crystal & space group & case & method & result \\
\hline
FeIn(BO$_{3}$)$_{2}$(01$\bar{1}$2) slab & R$\bar{3}$ & top layer half a layer of B$_{2}$O$_{2}$, then 2 O & r²SCAN+U & γ$_{surf}$ 1.06 J m-2 \\
TiNbMn$_{2}$ & Fm$\bar{3}$m & - & DFT-r2SCAN & shear modulus μ 77.4 GPa; tensile modulus 204 GPa; Poisson's ratio 0.32; mass density 7.60 g/cm³; bulk modulus 185 GPa; universal anisotropy index A^U 0.94 \\
CsReO$_{2}$F$_{4}$ & P$\bar{4}$2$_{1}$m & - & r²SCAN+rVV10 shifted to the HSE06 gap & direct absorption onset at α = 1 μm⁻¹ 5.11 eV; calculated absorption onset relative to the band gap 0.01 eV; direct absorption onset at α = 10 μm⁻¹ 5.98 eV; direct contribution to the absorption coefficient at 589 nm 0.00 per μm; ideal solar cell efficiency for a 0.5 μm thick absorber with direct absorption only 0.0 % \\
LiCo2O4 & C2/c & - & r²SCAN+U & magnetic moment per atom 0.00 Bohr magnetons per atom \\